Simulation summary

Formula, Space group, Functional, Result
K3TlCe2Se6, "C2/m, No. 12", r²SCAN+rVV10, cell volume V (Z = 2) 739.4 Å³
MoTe3SeI, "P-1, No. 2", rev-vdW-DF2, cell volume V (12 atoms) 382.9 Å³
Si4GeC3, "P3m1, No. 156", DFT (PBE), cell volume V 107.4 Å³; number of atoms in the cell 8; volume per atom 13.43 Å³
ordered Zn0.5Mg0.5GaGe, "P3m1, No. 156", DFT (PBEsol), cell volume V 111.3 Å³; number of atoms in the cell 6
TiNbGaC, "P-3m1, No. 164", DFT (PBEsol), cell volume V 110.2 Å³; number of atoms in the cell 8
TiZn2Al, "P4/mmm, No. 123", r2SCAN meta-GGA, cell volume V (4 atoms) 59.04 Å³
BaPd2Sn5, "Immm, No. 71", r2SCAN meta-GGA, cell volume V 416.6 Å³; number of atoms in the cell 16; volume per atom 26.04 Å³
Nowotny–Juza LiZnN, -, DFT (PBE), cell volume V 119.5 Å³; number of atoms in the cell 12; volume per atom 9.961 Å³
NbAu, Pnma, HSE06 hybrid DFT, cell volume V (Z = 8) 281.2 Å³
Pd2CuAs6, Pca21, r2SCAN meta-GGA, cell volume V 648.7 Å³; number of atoms in the cell 36
Heusler MgNi2In, -, PET-OMat-S (machine-learned potential), cell volume V 235.4 Å³; number of formula units Z 4
2H-WTe2, -, PBE+rVV10L, cell volume V 153.2 Å³; number of formula units Z 2
Ti4Ag3Au5, "Imm2, No. 44", r2SCAN meta-GGA, cell volume V (24 atoms) 414.2 Å³; volume per atom 17.26 Å³
Al4Si4TeS3, "Pm, No. 6", rVV10, cell volume V 283.3 Å³; number of formula units Z 1
NbB, "I41/amd, No. 141", r2SCAN meta-GGA, cell volume V 182.7 Å³; number of formula units Z 8
YAlO3, "R-3c, No. 167", DFT-LDA, "cell volume V (hexagonal axes, 30 atoms) 291.7 Å³; volume per atom 9.722 Å³"